Calculated properties

When C11H16O3 (C2221) is calculated with r2SCAN+rVV10, the bulk over shear modulus is 1.68, the longitudinal sound speed is 4.19 km/s, the transverse sound speed is 2.41 km/s, the mean sound speed is 2.68 km/s, the Debye temperature is 406 K and the minimum lattice thermal conductivity is 1.3 W/(m K).
When terbium calcium oxyborate (Ca4TbO(BO3)3) (Cm) is calculated with r2SCAN, the bulk over shear modulus is 2.46, the longitudinal sound speed is 6.66 km/s, the transverse sound speed is 3.42 km/s, the mean sound speed is 3.83 km/s, the Debye temperature is 493 K and the minimum lattice thermal conductivity is 1.4 W/(m K).
We ran r2SCAN+rVV10 on ScHCl (R-3m) (remark: metallic, and in good metals electrons carry most of the heat) and found that its bulk over shear modulus is 1.78, its longitudinal sound speed is 4.91 km/s, its transverse sound speed is 2.78 km/s, its mean sound speed is 3.09 km/s, its Debye temperature is 371 K and its minimum lattice thermal conductivity is 0.95 W/(m K).
We ran r2SCAN on Sc3NiAu2Zn3 (P-62m) (remark: metallic, and in good metals electrons carry most of the heat) and found that its bulk over shear modulus is 3.64, its longitudinal sound speed is 4.23 km/s, its transverse sound speed is 1.90 km/s, its mean sound speed is 2.14 km/s, its Debye temperature is 246 K and its minimum lattice thermal conductivity is 0.67 W/(m K).
When NaMoO8P2 (P212121) is calculated with r2SCAN+U, the bulk over shear modulus is 1.40, the longitudinal sound speed is 4.45 km/s, the transverse sound speed is 2.69 km/s, the mean sound speed is 2.98 km/s, the Debye temperature is 377 K and the minimum lattice thermal conductivity is 0.99 W/(m K).
When CaSr2Ba8 (C2/m) is calculated with r2SCAN (remark: metallic, and in good metals electrons carry most of the heat), the bulk over shear modulus is 1.45, the longitudinal sound speed is 2.37 km/s, the transverse sound speed is 1.42 km/s, the mean sound speed is 1.57 km/s, the Debye temperature is 118 K and the minimum lattice thermal conductivity is 0.19 W/(m K).
We ran r2SCAN+rVV10 on C15H17AgN2O2S (P-1) and found that its bulk over shear modulus is 1.88, its longitudinal sound speed is 3.48 km/s, its transverse sound speed is 1.94 km/s, its mean sound speed is 2.16 km/s, its Debye temperature is 302 K and its minimum lattice thermal conductivity is 0.91 W/(m K).
We ran r2SCAN on Zr5Sb3S (P63/mcm) (remark: metallic, and in good metals electrons carry most of the heat) and found that its bulk over shear modulus is 2.12, its longitudinal sound speed is 5.16 km/s, its transverse sound speed is 2.78 km/s, its mean sound speed is 3.10 km/s, its Debye temperature is 334 K and its minimum lattice thermal conductivity is 0.78 W/(m K).
We ran r2SCAN on SnPdSc (P-62c) (remark: metallic, and in good metals electrons carry most of the heat) and found that its bulk over shear modulus is 2.05, its longitudinal sound speed is 4.93 km/s, its transverse sound speed is 2.68 km/s, its mean sound speed is 2.99 km/s, its Debye temperature is 331 K and its minimum lattice thermal conductivity is 0.79 W/(m K).
When LiKSe (P4/nmm) is calculated with r2SCAN, the bulk over shear modulus is 1.61, the longitudinal sound speed is 4.13 km/s, the transverse sound speed is 2.41 km/s, the mean sound speed is 2.67 km/s, the Debye temperature is 274 K and the minimum lattice thermal conductivity is 0.59 W/(m K).
We ran r2SCAN on ScCaSi2 (Amm2) (remark: metallic, and in good metals electrons carry most of the heat) and found that its bulk over shear modulus is 1.39, its longitudinal sound speed is 7.20 km/s, its transverse sound speed is 4.36 km/s, its mean sound speed is 4.82 km/s, its Debye temperature is 523 K and its minimum lattice thermal conductivity is 1.2 W/(m K).
When InCuAg2S4 (I-4) is calculated with r2SCAN (remark: metallic, and in good metals electrons carry most of the heat), the bulk over shear modulus is 6.01, the longitudinal sound speed is 4.10 km/s, the transverse sound speed is 1.51 km/s, the mean sound speed is 1.72 km/s, the Debye temperature is 183 K and the minimum lattice thermal conductivity is 0.51 W/(m K).
We ran r2SCAN+rVV10 on C12H8N4Nd2O14 (C2/c) and found that its bulk over shear modulus is 1.97, its longitudinal sound speed is 4.24 km/s, its transverse sound speed is 2.33 km/s, its mean sound speed is 2.60 km/s, its Debye temperature is 343 K and its minimum lattice thermal conductivity is 0.97 W/(m K).
We ran r2SCAN+U on MoMn2O6 (P42/mnm) and found that its bulk over shear modulus is 2.54, its longitudinal sound speed is 7.28 km/s, its transverse sound speed is 3.70 km/s, its mean sound speed is 4.15 km/s, its Debye temperature is 567 K and its minimum lattice thermal conductivity is 1.7 W/(m K).
We ran r2SCAN on Ce2N2Te (I4/mmm) and found that its bulk over shear modulus is 2.05, its longitudinal sound speed is 4.31 km/s, its transverse sound speed is 2.34 km/s, its mean sound speed is 2.61 km/s, its Debye temperature is 285 K and its minimum lattice thermal conductivity is 0.67 W/(m K).
We ran r2SCAN+rVV10 on La8P3Se5 (R-3m) (remark: metallic, and in good metals electrons carry most of the heat) and found that its bulk over shear modulus is 1.80, its longitudinal sound speed is 4.71 km/s, its transverse sound speed is 2.66 km/s, its mean sound speed is 2.96 km/s, its Debye temperature is 290 K and its minimum lattice thermal conductivity is 0.61 W/(m K).
When Tm6Ni2Sn (Immm) is calculated with r2SCAN (remark: metallic, and in good metals electrons carry most of the heat), the bulk over shear modulus is 2.18, the longitudinal sound speed is 3.34 km/s, the transverse sound speed is 1.78 km/s, the mean sound speed is 1.99 km/s, the Debye temperature is 205 K and the minimum lattice thermal conductivity is 0.46 W/(m K).
When GaZn3Ba2 (Cm) is calculated with r2SCAN (remark: metallic, and in good metals electrons carry most of the heat), the bulk over shear modulus is 1.96, the longitudinal sound speed is 3.07 km/s, the transverse sound speed is 1.69 km/s, the mean sound speed is 1.89 km/s, the Debye temperature is 185 K and the minimum lattice thermal conductivity is 0.39 W/(m K).
We ran r2SCAN on double hexagonal close-packed yttrium (remark: metallic, and in good metals electrons carry most of the heat) and found that its bulk over shear modulus is 1.60, its longitudinal sound speed is 4.03 km/s, its transverse sound speed is 2.35 km/s, its mean sound speed is 2.61 km/s, its Debye temperature is 241 K and its minimum lattice thermal conductivity is 0.47 W/(m K). When Y (hexagonal, P63/mmc) is measured, the Debye temperature is 256 K (low-temperature value). When Y (α, P63/mmc) is measured, the longitudinal speed of sound is 4280 m/s and the transverse speed of sound is 2420 m/s.
When GaBiSrO4 (Cmcm) is calculated with r2SCAN, the bulk over shear modulus is 3.29, the longitudinal sound speed is 4.29 km/s, the transverse sound speed is 2.00 km/s, the mean sound speed is 2.25 km/s, the Debye temperature is 266 K and the minimum lattice thermal conductivity is 0.73 W/(m K).
When zinc orthovanadate (Zn3V2O8) (C2/c) is calculated with r2SCAN, the bulk over shear modulus is 2.87, the longitudinal sound speed is 5.52 km/s, the transverse sound speed is 2.69 km/s, the mean sound speed is 3.02 km/s, the Debye temperature is 391 K and the minimum lattice thermal conductivity is 1.1 W/(m K).
We ran r2SCAN on Pt4Ir2W (C2/m) (remark: metallic, and in good metals electrons carry most of the heat) and found that its bulk over shear modulus is 2.31, its longitudinal sound speed is 4.75 km/s, its transverse sound speed is 2.49 km/s, its mean sound speed is 2.78 km/s, its Debye temperature is 336 K and its minimum lattice thermal conductivity is 0.89 W/(m K).
We ran r2SCAN on V2NiRh3 (Cmmm) (remark: metallic, and in good metals electrons carry most of the heat) and found that its bulk over shear modulus is 2.04, its longitudinal sound speed is 6.36 km/s, its transverse sound speed is 3.46 km/s, its mean sound speed is 3.86 km/s, its Debye temperature is 490 K and its minimum lattice thermal conductivity is 1.3 W/(m K).
We ran r2SCAN+rVV10 on C14H10N2NiO4S4 (P-1) and found that its bulk over shear modulus is 2.25, its longitudinal sound speed is 4.41 km/s, its transverse sound speed is 2.33 km/s, its mean sound speed is 2.61 km/s, its Debye temperature is 350 K and its minimum lattice thermal conductivity is 1.0 W/(m K).
We ran r2SCAN+U on CoNiO3 (P-1) and found that its bulk over shear modulus is 1.90, its longitudinal sound speed is 7.65 km/s, its transverse sound speed is 4.25 km/s, its mean sound speed is 4.74 km/s, its Debye temperature is 674 K and its minimum lattice thermal conductivity is 2.1 W/(m K).
When TiCu2F8 (C2/m) is calculated with r2SCAN, the bulk over shear modulus is 2.54, the longitudinal sound speed is 4.82 km/s, the transverse sound speed is 2.45 km/s, the mean sound speed is 2.74 km/s, the Debye temperature is 359 K and the minimum lattice thermal conductivity is 1.0 W/(m K).
When manganese(II,III) oxide (Mn3O4) (I41/a) is calculated with r2SCAN+U, the bulk over shear modulus is 3.05, the longitudinal sound speed is 6.88 km/s, the transverse sound speed is 3.29 km/s, the mean sound speed is 3.70 km/s, the Debye temperature is 492 K and the minimum lattice thermal conductivity is 1.5 W/(m K).
We ran r2SCAN on Rh5Sc4Y (P4/mmm) (remark: metallic, and in good metals electrons carry most of the heat) and found that its bulk over shear modulus is 2.65, its longitudinal sound speed is 5.33 km/s, its transverse sound speed is 2.67 km/s, its mean sound speed is 2.99 km/s, its Debye temperature is 345 K and its minimum lattice thermal conductivity is 0.89 W/(m K).
We ran r2SCAN on Al3Ni6Mg (P21/m) (remark: metallic, and in good metals electrons carry most of the heat) and found that its bulk over shear modulus is 2.46, its longitudinal sound speed is 6.20 km/s, its transverse sound speed is 3.18 km/s, its mean sound speed is 3.56 km/s, its Debye temperature is 466 K and its minimum lattice thermal conductivity is 1.3 W/(m K).
When Ga4Rh2CoSc (R-3m) is calculated with r2SCAN (remark: metallic, and in good metals electrons carry most of the heat), the bulk over shear modulus is 2.54, the longitudinal sound speed is 4.81 km/s, the transverse sound speed is 2.45 km/s, the mean sound speed is 2.74 km/s, the Debye temperature is 332 K and the minimum lattice thermal conductivity is 0.89 W/(m K).
We ran r2SCAN on neodymium tetraboride (NdB4) (P4/mbm) (remark: metallic, and in good metals electrons carry most of the heat) and found that its bulk over shear modulus is 1.12, its longitudinal sound speed is 8.27 km/s, its transverse sound speed is 5.27 km/s, its mean sound speed is 5.80 km/s, its Debye temperature is 781 K and its minimum lattice thermal conductivity is 2.1 W/(m K).
When chrome carbide (Cr3C2) (Cmcm) is calculated with r2SCAN (remark: metallic, and in good metals electrons carry most of the heat), the bulk over shear modulus is 1.58, the longitudinal sound speed is 8.17 km/s, the transverse sound speed is 4.79 km/s, the mean sound speed is 5.31 km/s, the Debye temperature is 756 K and the minimum lattice thermal conductivity is 2.3 W/(m K).